Simulation summary

When C16H16BrF3O2 (P21) is calculated with r2SCAN+rVV10, the mean Bader charge (C) is 0.24 e, the mean Bader charge (H) is 0.04 e, the mean Bader charge (O) is -1.19 e, the mean Bader charge (Br) is -0.07 e and the mean Bader charge (F) is -0.68 e.